SrBiPuO6 (P-31c, trigonal) | r2SCAN+U | formation energy per atom -2.28 eV/atom
Na3Co(CO3)(PO4) (P21, monoclinic) | r2SCAN+U | gravimetric heat capacity at constant volume (298 K) 0.801 J g⁻¹ K⁻¹
Ge4SiTe5 (R3m), temperature: 600, bands: hse06, carriers: electrons, doping: 19 | perturbation theory (r2SCAN) | electronic contribution to the dielectric constant as entered in AMSET 42.6
Mg3Ag7In2 (I4/mmm) | DFT-r2SCAN | bulk resistivity times mean free path along the axis where the product is largest 14.9 ×10⁻¹⁶ Ω m²
RbZr2(PO4)3 (R-3c), interstitial Zr, in the growth that favours it most | r2SCAN with HSE06 band edges (remark: further charges may be stable) | defect formation energy E^f for a mid-gap Fermi level 2.89 eV
BaZrO3(02-21) slab (Pm-3m, cubic) | DFT-r2SCAN | specific surface energy 1.37 J m-2
La2AlSe (Cmcm) | r2SCAN+rVV10 | Im ε_inter at ħω = 3 eV 5.5 | Im ε_inter at ħω = 5 eV 7.9
In5GaAl2O12 (P1) | DFT-HSE06 | mean atomic volume 11.4 Å3/atom
RbSb(SO4)F2 (Pna21, orthorhombic) | DFT-r2SCAN | total (electronic + ionic) dielectric constant 11.1
Au8Al2Si (Immm, orthorhombic) | DFT-r2SCAN | mean Bader basin volume V_Bader of Au 20.5 Å3 | mean Bader basin volume V_Bader of Al 7.3 Å3 | mean Bader basin volume V_Bader of Si 10.9 Å3
Cd6S2SeTe3 (Cm, monoclinic), +2% biaxial strain in (001), no Poisson relaxation | AM05 | CBM effective mass 0.06 m_0
Sn2TeAt2 (R-3m, rhombohedral) | r2SCAN+rVV10 | formation energy per atom -0.33 eV/atom